formula & symmetry & case & method & remark & result & measured \\
\hline
rock-salt lanthanum monosulfide & Fm-3m & - & r²SCAN+rVV10 & - & bulk modulus 88 GPa & bulk modulus = 83 GPa (fcc) \\
CrAsSe3 & Pnma & - & r²SCAN+rVV10 shifted to the HSE06 gap & - & refractive index at 589 nm (along a) 3.96; refractive index at 589 nm (along b) 4.53; refractive index at 589 nm (along c) 4.19 & - \\
BiSb3O6 & P21 & - & HSE06 & - & calculated least direct gap 2.91 eV & - \\
Ba7SrTi8O24 & I4mm & - & r2SCAN & - & mean Bader basin volume (Ba) 20.4 Å³; mean Bader basin volume (Sr) 16.0 Å³; mean Bader basin volume (Ti) 7.0 Å³; mean Bader basin volume (O) 12.5 Å³ & - \\
AgHg2BSe4 & I-4 & (100) surface, 8.6 Å film & r²SCAN+D4 & - & surface ionization energy 5.07 eV & - \\
Be2MnF6 & C2/c & - & r²SCAN + SOC & - & magnetic anisotropy constant 0.038 MJ/m³; magnetic anisotropy energy 0.025 meV per magnetic atom; spin magnetisation 0.55 T & - \\
MgSnZn2O4 & Pmm2 & - & MACE-MPA-0 (machine-learned potential) & without LO-TO splitting & highest zone-center phonon frequency 523 cm⁻¹ & - \\
SrPdAuSi2 & I-4m2 & uniaxially strained by -1.2% along [110] & vdW-DF2 & - & density of states within about 0.2 eV of the Fermi level 0.469 states/eV per atom; energy relative to the unstrained cell 0.450 meV/atom; uniaxial stress, positive in tension -0.571 GPa & - \\
LaAu & Pnma & - & r2SCAN & - & states at the Fermi level 0.72 per eV per atom & - \\
monoclinic BaBiO3 (001) with a monoclinic Pt6Si5 (001) overlayer & - & - & r²SCAN+rVV10 & this method failed a lab check: work of separation & work of separation 2.66 J/m² & - \\
LaAlWO6 & P312 & - & r2SCAN & without LO-TO splitting & highest zone-center phonon frequency 823 cm⁻¹ & - \\
Cr3Co2Ga2 & R3m & - & r2SCAN & - & net magnetic moment 0.00 μB per atom & - \\
KHgBrF2 & P21/m & - & r²SCAN+rVV10 & - & distance to the next valence band 0.10 eV & - \\
BaSrSeSO8 & P3m1 & biaxial ε∥ = -1%, (10-10) plane & PET-OMAD-S (machine-learned potential) & - & volume 17.5 Å³ per atom & - \\
Cd2Sn2AsP3 & C2 & P on As's site, in the growth that favours it most & r²SCAN+rVV10 with HSE06 band edges & - & formation energy with Fermi level in mid gap 0.01 eV & - \\
monoclinic yttria & C2/m & C-for-O substitution, 2a (0, 0, 0), allowed μi giving the lowest defect ΔHf & r²SCAN with HSE06 band edges & - & formation energy with Fermi level at valence band top (charge +4) -6.64 eV; formation energy with Fermi level at valence band top (charge +3) -4.40 eV; formation energy with Fermi level at valence band top (charge +1) 0.70 eV; formation energy with Fermi level at valence band top (charge 0) 3.03 eV; formation energy with Fermi level at valence band top (charge -1) 5.95 eV; formation energy with Fermi level at valence band top (charge -2) 9.59 eV & - \\
BaSrY2Se6 & Cm & - & optB88-vdW & - & hole mass (harmonic mean over directions) 0.762 m_e & - \\
Hg3Zn5S7Se & P3m1 & - & Stillinger-Weber (force field) & - & shear modulus (Hill average) 28.17 GPa; Young's modulus (Hill average) 75.98 GPa; elastic constant C11 126.2 GPa; elastic constant C12 64.39 GPa; elastic constant C13 61.10 GPa; elastic constant C33 127.6 GPa & - \\
Mg2Pb3S3Se2 & R-3m & biaxial ε∥ = +2%, (10-10) plane & HSE06 & - & lattice constant a 4.022 Å; lattice constant c 51.66 Å; density 6.249 g/cm³; mean distance to the nearest neighbour 2.799 Å; shortest distance from S to its first shell of neighbours 2.664 Å; longest distance from S to its first shell of neighbours 3.008 Å & - \\
Ca2InBi6 & C2/m & - & r²SCAN+rVV10 & - & electrons per atom (filled shells, In 5s) 1.5; band centre from the Fermi level (filled shells, In 5s) -5.00 eV; electrons per atom (filled shells, In 5p) 2.0; electrons per atom (filled shells, Bi 6s) 1.9; band centre from the Fermi level (filled shells, Bi 6s) -10.69 eV; electrons per atom (filled shells, Bi 6p) 3.4 & - \\
C15H12CuIN2O & P-1 & - & r²SCAN+rVV10 & - & mean Bader basin volume (N) 12.5 Å³; mean Bader basin volume (H) 6.9 Å³; mean Bader basin volume (Cu) 14.7 Å³; mean Bader basin volume (C) 10.3 Å³; mean Bader basin volume (O) 16.2 Å³; mean Bader basin volume (I) 49.4 Å³ & - \\
SrAg2SiSe2S2 & C2 & - & r2SCAN & - & elastic constant (C11) 72.8 GPa; elastic constant (C12) 31.2 GPa; elastic constant (C13) 38.5 GPa; elastic constant (C22) 56.3 GPa; elastic constant (C23) 34.6 GPa; elastic constant (C33) 79.5 GPa & - \\
CaPtP & Pmc21 & - & r²SCAN + SOC & The undoped crystal's own electrons and holes change the coefficient by 10 μV/K or more up to 10²⁰ per cm³ at 300 K, up to 10²⁰ at 600 K and up to 10²¹ at 900 K, and the second set's often at heavier doping and lower temperature too. Those values, of which some even have their sign reversed, hang on the overlap, and on giving electrons and holes the same relaxation time. r2SCAN can close a real gap. HSE06 gives these bands no gap & undoped Seebeck coefficient (300 K) -23 μV/K; undoped Seebeck coefficient (600 K) -33 μV/K; undoped Seebeck coefficient (900 K) -43 μV/K & - \\
NbVO4 & P2/c & - & r²SCAN+U & - & bulk over shear modulus 2.65; longitudinal sound speed 7.77 km/s; transverse sound speed 3.90 km/s; mean sound speed 4.37 km/s; Debye temperature 586 K; minimum lattice thermal conductivity 1.8 W/(m K) & - \\